DFT results

crystal	symmetry	case	theory	remark	result
NaLiPbGeBr3Cl3	R3	superlattice with 1/1 periodicity	GAM	-	V/N 31 Å³/atom
SrTl(100) (Pm-3m) deposited on ZrO2(001) (P42/nmc)	-	-	r²SCAN+rVV10	this method failed a lab check: work of separation	ideal work of separation 1.07 J m⁻²
Al2O3(0001) (R-3c) covered by K3As(0001) (P63/mmc)	-	-	r²SCAN+rVV10 with HSE06 band edges	-	VBM of K3As relative to Al2O3 4.13 eV; CBM of K3As relative to Al2O3 -3.34 eV
BeCdSn2As4	I-42m	-	r²SCAN+rVV10	-	mean energy of the filled arsenic 4s states measured from the valence band edge -10.90 eV; n(As 4p) per atom summed over filled states 3.8; mean energy of the filled arsenic 4p states measured from the valence band edge -2.75 eV